With r²SCAN+D3(BJ), we obtain for Zr2PtS3Se3 (P3m1) a hole mass (harmonic mean over directions) of 0.987 m_e.

With DFT-HSE06, we obtain for LiCaFeO3 (C2) a hole mass (harmonic mean over directions) of 2.805 m_e and a largest spin moment on one atom of 4.154 μB.

Calculations on NaScTi2O6 (R3) (on the lattice of NaScPb2O6) with DFT-PBEsol (remark: doubtful) yield a hole mass (harmonic mean over directions) of 7.578 m_e.

Calculations on Ag₄La₃SbO₄S₄ (I4mm) with DFT-PBEsol (remark: doubtful) yield a hole mass (harmonic mean over directions) of 1.064 m_e.